[r2SCAN+rVV10 with HSE06 band edges] P-3m1 CaMg2Bi2(0001) on Pm-3m BaSnO3(100), fit 2: valence band offset E_v(CaMg2Bi2) − E_v(BaSnO3) = 3.60 eV, conduction band offset E_c(CaMg2Bi2) − E_c(BaSnO3) = 1.59 eV
[r2SCAN+rVV10 with HSE06 band edges] K2Se(111) on top of Sr2Ge(010), lattice match 2: valence band offset E_v(K2Se) − E_v(Sr2Ge) = -2.87 eV, conduction band offset E_c(K2Se) − E_c(Sr2Ge) = -0.690 eV
[r2SCAN+rVV10] GaAs(110) on top of CdSiAs2(110) (remark: not checked against measurements): valence band offset E_v(GaAs) − E_v(CdSiAs2) = 0.19 eV, conduction band offset E_c(GaAs) − E_c(CdSiAs2) = 0.00 eV
[r2SCAN+rVV10 with HSE06 band edges] Ce2N2Se(01-11) on top of KDyS2(10-11) (remark: 4f levels left out): valence band offset E_v(Ce2N2Se) − E_v(KDyS2) = 0.21 eV, conduction band offset E_c(Ce2N2Se) − E_c(KDyS2) = -1.08 eV
[r2SCAN+rVV10 with HSE06 band edges] AgTcO4(001) on top of BaSe(100): valence band offset E_v(AgTcO4) − E_v(BaSe) = -1.90 eV, conduction band offset E_c(AgTcO4) − E_c(BaSe) = -2.05 eV
[r2SCAN+rVV10 with HSE06 band edges] Ga2AsP(100) [zincblende (110)] on top of Se(10-10): valence band offset E_v(Ga2AsP) − E_v(Se) = 0.16 eV, conduction band offset E_c(Ga2AsP) − E_c(Se) = 0.35 eV
[r2SCAN+rVV10 with HSE06 band edges] AlGaN2(100) [wurtzite (11-20)] on top of AlGa3N4(010) [wurtzite (11-20)]: valence band offset E_v(AlGaN2) − E_v(AlGa3N4) = -0.27 eV, conduction band offset E_c(AlGaN2) − E_c(AlGa3N4) = 0.38 eV
[r2SCAN+rVV10 with HSE06 band edges] InGaZnO4(11-20) on top of AuI(001): valence band offset E_v(InGaZnO4) − E_v(AuI) = -1.76 eV, conduction band offset E_c(InGaZnO4) − E_c(AuI) = -0.88 eV